We ran r²SCAN+rVV10 on a small hole polaron in ordered Mg0.5Cd0.5Te [Pmc21] (remark: no self-trapped carrier was found) and found that its energy gain of the trapped state over the delocalized state is 0.00 eV. When ZrCo5 [F-43m] is calculated with EAM (force field), the average volume per atom is 12.6 Å^3/atom. When ordered Cd0.5Zn0.5O [P-4m2] (at T = 300 K) is calculated with r²SCAN, the median mean free path Λ of thermal energy carriers is 42 nm, the median vg of heat-carrying phonons is 2.3 km/s and the median phonon lifetime (heat-carrying modes) is 18 ps. When Ti10VCr [P-62m] (superlattice with 1/1 periodicity) is calculated with PBEsol+DMFT, the largest lasting magnetic moment of any d shell in the paramagnetic regime is 2.813 Bohr magnetons and the maximum instantaneous local moment of a d shell is 3.292 Bohr magnetons. We ran HSE06 with spin–orbit coupling on electron carriers in lanthanum dititanate [C2/m] and found that its largest ratio of power factor to scattering time at 300 K is 13 ×10¹⁰ W/(m K² s), its largest ratio of power factor to scattering time at 600 K is 20 ×10¹⁰ W/(m K² s) and its largest ratio of power factor to scattering time at 900 K is 22 ×10¹⁰ W/(m K² s). When VZn2 [I4/mmm] is calculated with r²SCAN (remark: The state that began with all its spins parallel has lost its moments, and lies 141 meV per spin above this order in r2SCAN, which is far less than parallel spins do in the model. So its spins don't follow the model, and none of these values can be relied on), the mean V spin magnetic moment including the spin polarization it induces is 1.66 Bohr magnetons. When C4H3F2N [Pbca] is calculated with vdW-DF3-opt1, the reciprocal of the direction-averaged inverse hole effective mass is 2.576 m_0. We ran r²SCAN with HSE06 band edges on La3In deposited on diamond (111) (remark: this method failed its lab check) and found that its ΦBn is 3.95 eV and its ΦBp is 1.35 eV.